First-principles data

DFT (r2SCAN) predicts that ZnWN2 (space group P63/mmc) has a maximum polar-mode LO frequency ωLO of 720 cm⁻¹.
DFT (r2SCAN) gives Ni7Yb2 (space group R-3m) an Yb-site μ_spin magnitude (incl. SOC) of 0.26 Bohr magnetons and a net spin magnetic moment including spin–orbit interaction of 3.03 μB per formula unit.
DFT (r2SCAN) gives YScCd (space group I4mm) a DOS near EF (about ±0.2 eV) of 1.548 states/eV per atom, an avg. Fermi velocity vF of 1.998 10⁵ m/s, a Drude ħω_p (rms average over x, y and z) of 2.895 eV, an intraband plasma energy for polarisation parallel to the basal plane of 3.041 eV, an intraband plasma frequency ωp (E ∥ c) of 2.579 eV and a direction-averaged ρλ of 14.59 10⁻¹⁶ Ω m².
DFT (r2SCAN) predicts that TiCu3Se4 (space group P-43m) has an ε2^inter(0.5 eV) of 8.7, an ε2^inter(0.75 eV) of 2.3, an ε2^inter(1 eV) of 3.9, an ε2^inter(1.25 eV) of 3.3, an ε2^inter(1.5 eV) of 0.62 and an ε2^inter(2 eV) of 0.92.
hybrid DFT (HSE06) gives the point defect Sr_Zr in ZrSr6O8 (space group Fm-3m) a (0/1−) defect level above the top of the valence band of 0.84 eV, a (0/1−) defect level below the bottom of the conduction band of 4.46 eV, a (1−/2−) defect level above the top of the valence band of 1.37 eV and a (1−/2−) defect level below the bottom of the conduction band of 3.93 eV.
r2SCAN+U gives MnP2O7 (space group P2_1/c) a hole effective density of states (Nv) at 300 K of 3.7e+20 cm⁻³, a separation of the two highest valence bands in the VBM spin channel of 0.00 eV and an energy separation between the spin-up and spin-down valence-band maxima of 0.04 eV.
DFT (r2SCAN) gives FeHf4P (space group P4/mcc) a density of states at the Fermi energy of 0.69 per eV per atom.
HSEsol gives CsCl-type NH4Cl (space group P-43m) an average volume per atom of 9.1 Å3/atom.